Computed values

r2SCAN+rVV10 predicts that a (110)-oriented Y5InTe4 surface (space group I4/m) has an E_surf of 0.76 J/m^2. DFT-PBEsol predicts that Mo2Al2C (space group P63/mmc) has an average volume per atom of 14.4 A^3/atom. DFT-r2SCAN gives Au6Al2Sn (space group C2/m) an imaginary part of the interband dielectric function at 3 eV of 8.7 and an imaginary part of the interband dielectric function at 5 eV of 4.8. r2SCAN+rVV10 shifted to the HSE06 gap gives Sc2GeBr2 (space group R-3m) a calculated absorption edge offset above Eg of 0.74 eV, a direct-transition absorption onset at α = 10 × 10⁴ cm⁻¹ of 1.07 eV and a theoretical maximum power conversion efficiency of a 0.5 μm thick solar cell from direct absorption of 3.6 %. DFT-r2SCAN predicts that LiBeP (space group P4/nmm) has an E_f of -0.67 eV per atom. r2SCAN+U predicts that Ba5Mn3Os2O15 (space group R-3m) has a magnetic moment per atom of 0.28 μ_B/atom. DFT-r2SCAN gives Sc2HfGa (space group P4/mmm) a DOS at EF of 0.86 per eV per atom. DFT-r2SCAN gives Zn17Al2 (space group R-3m) an imaginary part of the interband dielectric function at 3 eV of 8.4 and an imaginary part of the interband dielectric function at 5 eV of 1.9. DFT-r2SCAN predicts that a neutral iron-site vacancy (VFe) in Fe2Ni3 (space group C2/m) (iron-rich environment) has an energy of formation of 1.75 eV. DFT-HSE06 predicts that pseudocubic Si3P4 (space group P-43m) has a calculated direct gap Eg^dir of 1.09 eV and a calculated band gap in the presence of spin-orbit coupling of 1.00 eV. Boltzmann equation in PET-OMat, on a structure that the potential relaxed and DFT didn't predicts that Nd2NiSiO6 (space group R-3) (temperature: 300) has a relative weight of the Wigner coherence term in κ_lat at 300 K (BTE with an ML interatomic potential) of 19.58 %, a relative contribution of four-phonon processes to the scattering of heat-carrying modes at 300 K, from the Boltzmann transport equation with a machine-learned potential of 17.9 %, a phonon MFP at 50% of cumulative κL at 300 K from the Boltzmann transport equation with an MLIP of 2.8 nm, a κL along a at 300 K (MLIP, BTE) of 2.17 W m-1 K-1, a κL along b at 300 K (BTE, MLIP) of 2.17 W m-1 K-1 and a lattice thermal conductivity along the c axis at 300 K (BTE, MLIP) of 2.38 W m-1 K-1. AM05 predicts that Y5Ti3N8 (space group R-3m) has an electronic density of states near the Fermi level (within about 0.4 eV) of 0.282 states/eV per atom. DFT-r2SCAN predicts that AgCuZnSiTe4 (space group I-4) has a ρ of 5.71 g/cm^3, an E_compound − E_competing phases of 25 meV atom⁻¹ and an E_coh of 2.96 eV per atom. DFT-r2SCAN predicts that Ti4V2C3S3 (space group C2/c) has an average Bader charge of Ti of 1.66 e, an average Bader charge of V of 1.43 e, an average Bader charge of C of -1.93 e and an average Bader charge of S of -1.23 e. DFT-r2SCAN gives Zr2Pd2InBi (space group I-42d) (at 300 kelvin) a grain-interior phonon thermal conductivity parallel to a at 100 nm grain size of 3.8 W m-1 K-1, an intragranular κ_lat along the b axis (grain size 100 nm) of 3.8 W m-1 K-1 and a lattice thermal conductivity along the c axis within a single 100 nm grain of 3.6 W m-1 K-1. DFT-r2SCAN predicts that Y2NiPtGa4 (space group Amm2) has an unscreened Drude plasma frequency ħω_p of 3.99 eV, a smallest eigenvalue of the unscreened plasma frequency tensor of 3.14 eV, an energy of the lowest plasmon mode of 14.23 eV, a plasmonic quality factor −ε1/ε2 at 633 nm of 0.04, a total solar absorptance of an opaque surface of 45 % and a T_vis of a 10 nm film of 24 %.